First-principles data

* trigonal CaZn2As2(10-11) on top of orthorhombic Ag3PS4(010): r2SCAN+rVV10 work of separation 0.61 J/m², shortest distance across 2.48 Å, interface dipole -0.99 eV
* tetragonal Ba2TiSi2O8(110) on top of rhombohedral B6As(01-12): r2SCAN+rVV10 work of separation 1.73 J/m², shortest distance across 1.43 Å
* C2/m SrBi2O4(100) on Fm-3m MnS(100): r2SCAN+rVV10 work of separation 0.390 J/m², shortest distance across 2.06 Å, interface dipole -1.10 eV
* orthorhombic LaRh(010) on top of β-TeO3(12-32): r2SCAN+rVV10 (remark: this method failed a lab check: work of separation) work of separation 5.29 J/m²
* hexagonal InGaO3(11-20) on top of kesterite-type Cu2ZnGeTe4(100): r2SCAN+rVV10 work of separation 0.63 J/m², shortest distance across 1.98 Å, interface dipole -0.24 eV
* cubic YZn(100) on top of orthorhombic Cr3C2(001): r2SCAN+rVV10 work of separation 3.30 J/m², shortest distance across 2.16 Å, contact potential -0.49 eV
* P6/mmm YB2(10-11) on P-3m1 La2O3(0001): r2SCAN+rVV10 (remark: this method failed a lab check: work of separation) work of separation 1.35 J/m²
* L12 VRh3(110) on top of hexagonal AlN(11-20): r2SCAN+rVV10 (remark: this method failed a lab check: work of separation) work of separation 2.54 J/m²
* R-3m AgInO2(01-12) on I4/m Ga2Te5(101): r2SCAN+rVV10 work of separation 0.81 J/m², shortest distance across 1.90 Å, interface dipole -0.30 eV
* hexagonal BeO(10-10) on top of cubic Si(100): r2SCAN+rVV10 work of separation 0.93 J/m², shortest distance across 1.84 Å, interface dipole -1.41 eV
* cuprite Cu2O(110) on top of orthorhombic Sc2Se3(001): r2SCAN+rVV10 work of separation 1.31 J/m², shortest distance across 2.03 Å, interface dipole -0.32 eV
* Al(111) on a rutile-structured SiO2(100) substrate: r2SCAN+rVV10 (remark: this method failed its lab check) work of separation 0.27 J/m², work of adhesion (at most twice the metal's surface energy) 0.27 J/m², contact angle 137 degrees; vs measured: Al on SiO2: work of adhesion 0.844 J/m² (1073 K, liquid metal, in high vacuum, sessile drop)
* NiAl(110) on a SrHfO3(001) substrate: r2SCAN+rVV10 (remark: this method failed a lab check: a work of adhesion's change between two substrates) work of separation 1.55 J/m², work of adhesion (at most twice the metal's surface energy) 1.55 J/m², contact angle 103 degrees
* cubic MgAu(110) on top of cubic ZnTe(110): r2SCAN+rVV10 (remark: this method failed a lab check: work of separation) work of separation 0.670 J/m²
* P-3m1 MgBr2(0001) on Amm2 BaTiO3(100): r2SCAN+rVV10 work of separation 0.272 J/m², shortest distance across 3.07 Å, interface dipole -0.198 eV
* Ag(111) on TeO2(101) (paratellurite structure): r2SCAN+rVV10 (remark: this method failed a lab check: a work of adhesion's change between two substrates) work of separation 0.59 J/m², work of adhesion (at most twice the metal's surface energy) 0.59 J/m², contact angle 122 degrees